Simulation summary

[DFT (r2SCAN)] hexagonal Ti4SiAs3 (space group P-6m2), (20-21) surface: γ_surf = 1.26 J/m^2